Computed values

formula  theory  conventional cell volume (Z = 4) [Å³]
tetragonal HfO3Sr  DFT (PBEsol)  270.1